According to DFT-r2SCAN, the Pt$_{2}$Si/Si (111) metal-semiconductor junction, with Mg segregation has an interface energy E$_{int}$ of 0.22 J m-2.

At the DFT-r2SCAN level, the IrGe/GaAs (001) metal-semiconductor junction shows an interface energy E$_{int}$ of 1.10 J m-2.

According to DFT-r2SCAN, Zr3Cu4Si2 on Si(111) has an interface energy E$_{int}$ of 0.53 J m-2.

At the DFT-r2SCAN level, the ScCu/InGaP$_{2}$ (001) metal-semiconductor junction shows an interface energy E$_{int}$ of -1.09 J m-2.

According to DFT-r2SCAN, the PdCu$_{3}$/β-Ga$_{2}$O$_{3}$ (100) metal-semiconductor junction has an interface energy E$_{int}$ of 1.69 J m-2.

At the DFT-r2SCAN level, the VPt/AlGaN$_{2}$ (0001) metal-semiconductor junction shows an interface energy E$_{int}$ of 1.18 J m-2.

According to DFT-r2SCAN, CoSn2 on 6H-SiC(000-1) has an interface energy E$_{int}$ of 1.24 J m-2.

At the DFT-r2SCAN level, Sb on GaAs(110) shows an interface energy E$_{int}$ of 0.60 J m-2.

At the DFT-r2SCAN level, the Ca/AlN (10$\bar{1}$0) metal-semiconductor junction shows an interface energy E$_{int}$ of 1.33 J m-2.

At the DFT-r2SCAN level, the Mo$_{2}$C/InAlAs$_{2}$ (001) metal-semiconductor junction shows an interface energy E$_{int}$ of 1.60 J m-2.

At the DFT-r2SCAN level, the Nb/InAlP$_{2}$ (110) metal-semiconductor junction shows an interface energy E$_{int}$ of -0.62 J m-2.

At the DFT-r2SCAN level, the Y$_{5}$Si$_{3}$/Si (111) metal-semiconductor junction, with Li segregation shows an interface energy E$_{int}$ of 0.16 J m-2.